Compound	Space group	Case	Theory	Remark	Result
BaCu₂O₂(001) on top of InGaAs₂(100) [zincblende (110)], coincidence cell 2	-	-	r2SCAN+rVV10 with HSE06 band edges	-	valence band offset (BaCu₂O₂ relative to InGaAs₂) -0.990 eV; conduction band offset (BaCu₂O₂ relative to InGaAs₂) 1.04 eV
LiNbIrAl	F-43m	-	GGA-PBEsol	-	formation energy per atom -0.65 eV/atom
TiCoAgCu	P4mm	under 8 GPa	PET-OMat-S (machine-learned potential)	-	atomic volume 13.4 A^3/atom
chalcopyrite GaAlP₂	-	at T = 300 K	r²SCAN	-	lattice thermal conductivity κL in the a direction 46 W/mK; b-axis lattice thermal conductivity 46 W/mK; lattice part of the thermal conductivity along c 46 W/mK
C₃H₄AgN₃	Pna2₁	-	r2SCAN and r2SCAN+rVV10	signs depend on the cell's orientation	Pockels coefficient r51 0.88 pm/V; Pockels coefficient r13 0.82 pm/V; Pockels coefficient r42 -0.79 pm/V; Pockels coefficient r23 -0.49 pm/V; Pockels coefficient r33 0.33 pm/V
Rh₄Zn	I4/m	-	r²SCAN	-	ε1 at 633 nm -27; imaginary relative permittivity (2nk) at 633 nm 38
Y₂MgTe₄	R-3m	-	G0W0 with spin-orbit coupling	-	calculated bandgap energy 2.07 eV
CuUO₄	P2₁/c	-	r²SCAN	-	atomic volume 13.1 A^3/atom
K2CoBr4	P21/m	-	r2SCAN+U+rVV10	-	Curie–Weiss temperature -6.4 K
CoTe	P6₃/mmc	-	GGA-PBEsol	-	atomic volume 16.7 A^3/atom
CHN₅O₃	Cc	-	r2SCAN+rVV10	without LO-TO splitting	top zone-centre optical mode 2732 cm⁻¹
YScO₃	Ibca	vacant yttrium site (Va_Y), 8d site (0.25, 0.03, 0)	r2SCAN with HSE06 band edges	further charges may be stable	(2+/+) thermodynamic transition level above the valence band edge 0.96 eV; (2+/+) thermodynamic transition level below the conduction band edge 4.66 eV; (+/0) thermodynamic transition level above the valence band edge 1.00 eV; (+/0) thermodynamic transition level below the conduction band edge 4.62 eV; (0/2−) thermodynamic transition level above the valence band edge 1.69 eV; (0/2−) thermodynamic transition level below the conduction band edge 3.93 eV
Rb₃BiCd₂O₆	C2/m	-	r²SCAN	-	mean Rb Bader volume 22.0 Å^3; mean Bi Bader volume 13.3 Å^3; mean Cd Bader volume 15.4 Å^3; mean O Bader volume 14.3 Å^3
Ti₆O	P-31m	-	r²SCAN	-	ħΩ_p 2.6 eV; ⟨v_F²⟩^(1/2) 0.26 ×10⁶ m/s; N(EF) for both spins 0.61 per eV per atom; λep 0.41; electron–phonon transport coupling constant λtr 0.41; phonon energy at 50% of the integrated transport EPC strength λtr 21 meV
magnesite (MgCO3)	R-3c	Cl on O's site	r2SCAN with HSE06 band edges	-	emission FWHM at 300 K for hole capture in charge state 0 1.08 eV
Ag₂Bi₂PdO₆	C2/m	-	r²SCAN	has imaginary modes; without LO-TO splitting	top zone-centre optical mode 550 cm⁻¹